When PaMo4O12 (I4/mmm) is calculated with r2SCAN+U, the unit cell volume (Z = 2) is 451.2 Å³.
We ran PBEsol on Ti2VC3 (P63/mmc) and found that its unit cell volume (12 atoms) is 113.6 Å³.
When CsRbPtC2 (P3m1) is calculated with HSE06, the unit cell volume (Z = 1) is 141.0 Å³.
When YCu2Al9 (I41/amd) is calculated with r2SCAN, the unit cell volume (48 atoms) is 785.8 Å³.
We ran rigid-ion Morse (force field) on Zn4GeSiO8 (P3m1) and found that its unit cell volume (14 atoms) is 150.0 Å³.
When RuBrCl6 (C2/c) is calculated with r2SCAN+rVV10, the unit cell volume is 883.5 Å³, the number of formula units Z is 4 and the volume per atom is 27.61 Å³.
When PbSe2 (I4/mcm) is calculated with AM05, the unit cell volume (12 atoms) is 317.5 Å³.
We ran PET-OMat-S (machine-learned potential) on CuMgSe2 (Cmc21) and found that its unit cell volume (16 atoms) is 356.8 Å³ and its volume per atom is 22.30 Å³.